cubic NaIrO3 (sodium iridium oxide) (space group Fd-3m, cubic) by DFT-PBE → cell volume V 1043 Å³, number of atoms in the cell 80
orthorhombic Zr-Cr-Mn compound ZrCrMn (space group Amm2, orthorhombic) by DFT-PBE → unit cell volume 355.0 Å³, number of formula units Z 8
tetragonal Y-Ru-In compound Y3Ru2In (space group P4/mmm, tetragonal) by DFT (LDA) → volume of the unit cell (6 atoms) 123.0 Å³, volume per atom 20.50 Å³
cubic ZrFe2Ge (zirconium iron germanide) (space group Fm-3m, cubic) by vdW-DF → cell volume (16 atoms) 226.2 Å³
cubic Rb3CrF6 (rubidium chromium fluoride) (space group Fm-3m, cubic) by DFT-r2SCAN → volume of the unit cell 736.1 Å³, number of formula units Z 4, volume per atom 18.40 Å³
hexagonal Ti4Ta2Sn3C4 (titanium tantalum tin carbide) (space group P63/mmc, hexagonal) by DFT-r2SCAN → cell volume 373.4 Å³, number of formula units Z 2
tetragonal Ti-Pt compound TiPt7 (space group I4/mmm, tetragonal) by MACE-MPA-0 (machine-learned potential) → unit cell volume (16 atoms) 247.2 Å³
hexagonal Th-Ir-Ga compound ThIrGa (space group P-62m, hexagonal) by MACE-MPA-0 (machine-learned potential) → volume of the unit cell (9 atoms) 185.8 Å³